DFT results

r²SCAN run on Ni3RhZn4 [Pmmm] finished: unit cell volume (8 atoms) = 96.32 Å³, volume per atom = 12.04 Å³